Task: estimate the WC result for the Cu₂TeSe₃ (010) surface (#9) (film 11.4 angstroms in thickness).
Answer: surface ionization energy 4.76 eV

Q: What does PBEsol give for Ra2SH2 (I4/mmm)?
A: The lowest optical phonon at the zone centre (negative if imaginary) is 50.66 cm⁻¹, the mean electronic relative permittivity is 5.216, the onset of strong absorption (10 per μm) is 3.218 eV, the reflectance at 589 nm is 19.72 %, the refractive index at 589 nm is 2.597 and the extinction coefficient at 589 nm is 0.009.

Q: What does r2SCAN + SOC give for Ca2As (I4/mmm) (remark: The undoped crystal's own electrons and holes change the coefficient by 10 μV/K or more up to 10²¹ per cm³ at 300 K, up to 10²¹ at 600 K and up to 10²¹ at 900 K, and the second set's often at heavier doping and lower temperature too. Those values, of which some even have their sign reversed, hang on the overlap, and on giving electrons and holes the same relaxation time. r2SCAN can close a real gap. HSE06 gives these bands a gap of 0.39 eV)?
A: The undoped Seebeck coefficient (a, 300 K) is -26 μV/K, the undoped Seebeck coefficient (a, 600 K) is -33 μV/K, the undoped Seebeck coefficient (a, 900 K) is -39 μV/K, the undoped Seebeck coefficient (c, 300 K) is 156 μV/K, the undoped Seebeck coefficient (c, 600 K) is 150 μV/K and the undoped Seebeck coefficient (c, 900 K) is 104 μV/K.

Task: estimate the HSE06 result for CaLaAgSeTe2 (Cmcm).
Answer: calculated smallest direct gap 1.752 eV

Q: What does r2SCAN give for ScPtNiZn (I-4m2)?
A: The lowest optical phonon at the zone centre (negative if imaginary) is 132.9 cm⁻¹.

Q: What does r2SCAN shifted to the HSE06 gap give for BaGeO₃ (#15)?
A: The refractive index at long wavelengths is 1.76, the electronic permittivity is 3.11, the refractive index at 589 nm is 1.79, the birefringence at long wavelengths is 0.034, the birefringence at 589 nm is 0.036 and the Abbe number is 47.
Experiment gives BaGeO3 (hexagonal) a refractive index of 1.678 (at 589 nm, least principal value).

Q: What does HSE06 give for the Cd₄HgTe₅ (100) surface (#119) (film 6.9 angstroms in thickness)?
A: The surface electron affinity is 3.66 eV.

Task: estimate the rev-vdW-DF2 result for SnFBr (#12).
Answer: calculated smallest direct gap 2.516 eV